r2SCAN+rVV10 with HSE06 band edges predicts that the ZrNBr/ZrSe$_{3}$ vdW heterojunction (remark: this method failed a lab check: barrier for holes) has a valence band offset (ZrSe$_{3}$ relative to ZrNBr) of 1.213 eV.
r2SCAN+rVV10 with HSE06 band edges predicts that the PtTe$_{2}$/MoSTe vdW heterojunction (remark: this method failed a lab check: barrier for holes) has a valence band offset (MoSTe relative to PtTe$_{2}$) of -0.285 eV.
r2SCAN+rVV10 with HSE06 band edges predicts that the WSe$_{2}$/BiOBr vdW heterojunction (remark: this method failed a lab check: barrier for holes) has a valence band offset (BiOBr relative to WSe$_{2}$) of -2.70 eV.
r2SCAN+rVV10 with HSE06 band edges gives WSTe on Mo0.5W0.5S2 (remark: this method failed a lab check: barrier for holes) a valence band offset (Mo$_{0.5}$W$_{0.5}$S$_{2}$ relative to WSTe) of -1.389 eV.
r2SCAN+rVV10 with HSE06 band edges gives the GaGeTe/HfS$_{2}$ vdW heterojunction (remark: this method failed a lab check: barrier for holes) a valence band offset (HfS$_{2}$ relative to GaGeTe) of -1.45 eV.
r2SCAN+rVV10 with HSE06 band edges gives the InSe/BiITe vdW heterojunction (remark: this method failed a lab check: barrier for holes) a valence band offset (BiITe relative to InSe) of 0.660 eV.
r2SCAN+rVV10 with HSE06 band edges predicts that the GaSe/SnS$_{2}$ vdW heterojunction (remark: this method failed a lab check: barrier for holes) has a valence band offset (SnS$_{2}$ relative to GaSe) of -1.018 eV.
r2SCAN+rVV10 with HSE06 band edges gives the SnSb$_{2}$Te$_{4}$/GaSe vdW heterojunction (remark: this method failed a lab check: barrier for holes) a valence band offset (GaSe relative to SnSb$_{2}$Te$_{4}$) of -1.34 eV.
r2SCAN+rVV10 with HSE06 band edges predicts that the HfS$_{3}$/GeH vdW heterojunction (remark: unreliable, as it has next to no gap; this method failed a lab check: barrier for holes) has a valence band offset (GeH relative to HfS$_{3}$) of 1.453 eV.